Within r2SCAN, Y3Mg3Ag2Au (No. 189) is found to have a convex hull distance ΔE_hull of 11 meV per atom, a cohesion energy of 3.39 eV per atom, a DOS at the Fermi level of 0.82 per eV per atom, a Sommerfeld constant without mass enhancement of 17.37 mJ/(mol K²), a theoretical density of 5.97 g/cm3 and an E_form (SOC) of -0.439 eV per atom.
Ni7Si2P5 (No. 60) was studied in r2SCAN, where its convex hull distance ΔE_hull equals 51 meV per atom, its cohesion energy equals 4.64 eV per atom, its DOS at the Fermi level equals 0.32 per eV per atom, its Sommerfeld constant without mass enhancement equals 10.6 mJ/(mol K²) and its theoretical density equals 6.03 g/cm3.